| compound | space group | method | result |
|---|---|---|---|
| InYTl$_{2}$Br$_{6}$ | R3, No. 146 | r2SCAN+rVV10 | nearest neighbours (Y–Br) 2.78 Å; nearest neighbours (In–Br) 3.15 Å; nearest neighbours (Tl–Br) 3.27 Å |
| RhY$_{2}$P | Amm2, No. 38 | r²SCAN | nearest neighbours (Rh–P) 2.70 Å; nearest neighbours (Y–P) 2.89 Å; nearest neighbours (Y–Rh) 2.89 Å |
| AlAgTi | Imma, No. 74 | r²SCAN | nearest neighbours (Ag–Al) 2.60 Å; nearest neighbours (Ti–Al) 2.99 Å |
| V$_{3}$TaC$_{2}$ | Imma, No. 74 | r²SCAN | nearest neighbours (V–C) 1.98 Å; nearest neighbours (Ta–C) 2.12 Å |
| Ac$_{2}$Ba$_{2}$Te$_{5}$ | Cmce, No. 64 | r2SCAN+rVV10 | nearest neighbours (Ac–Te) 3.30 Å; nearest neighbours (Ba–Te) 3.37 Å |
| Sn$_{3}$ZnLa$_{5}$ | P6$_{3}$/mcm, No. 193 | r²SCAN | nearest neighbours (La–Zn) 3.19 Å; nearest neighbours (La–Sn) 3.28 Å; nearest neighbours (La–La) 3.45 Å |
| Sb$_{5}$O$_{7}$I | P$\bar{6}$2c, No. 190 | r2SCAN+rVV10 | nearest neighbours (Sb–O) 1.96 Å; nearest neighbours (O–I) 3.69 Å |
| Y3BiO7 | Cmcm | r²SCAN | nearest neighbours (Bi–O) 2.07 Å; nearest neighbours (Y–O) 2.22 Å |